Within PET-MAD-S 1.6 (machine-learned potential), Ti3TaRu4 in P4/mmm is found to have a volume of the conventional unit cell of 119.3 Å³ and a number of formula units Z of 1. Within r2SCAN, AgCu3Al4O8 in R-3m is found to have a volume of the conventional unit cell (hexagonal axes, Z = 3) of 488.2 Å³ and a volume per atom of 10.17 Å³. Within PBEsol, hexagonal Y3CCl5 in P-62m, hexagonal is found to have a volume of the conventional unit cell of 202.4 Å³ and a number of formula units Z of 1. Sr2HfTiO6 in Pmm2 was studied in PBEsol, where its volume of the conventional unit cell equals 129.1 Å³ and its number of formula units Z equals 1. Within HSE06, Ti2AuC MAX phase is found to have a volume of the conventional unit cell of 109.6 Å³, a number of formula units Z of 2 and a volume per atom of 13.71 Å³. Within r2SCAN, rhombohedral Fe6MnCo2 in R-3, rhombohedral is found to have a volume of the conventional unit cell (hexagonal axes) of 318.6 Å³ and a number of formula units Z of 3. Within r2SCAN, trigonal SnSi2Ge3 in P3m1, trigonal is found to have a volume of the conventional unit cell (6 atoms) of 141.9 Å³. CsCl-type LiMg was studied in r2SCAN, where its volume of the conventional unit cell equals 40.38 Å³ and its number of atoms in the cell equals 2. rock-salt RbCl in Fm-3m, cubic was studied in PBE, where its volume of the conventional unit cell equals 302.6 Å³, its number of formula units Z equals 4 and its volume per atom equals 37.82 Å³. CdTe in P42/mnm was studied in PBEsol, where its volume of the conventional unit cell (Z = 4) equals 285.8 Å³ and its volume per atom equals 35.73 Å³. tetragonal MnPtCoNi5 in P4/mmm, tetragonal was studied in HSE06, where its volume of the conventional unit cell (8 atoms) equals 96.79 Å³ and its volume per atom equals 12.10 Å³. orthorhombic SrPb2SiCl2 in Immm, orthorhombic was studied in rVV10, where its volume of the conventional unit cell equals 376.0 Å³ and its number of atoms in the cell equals 12.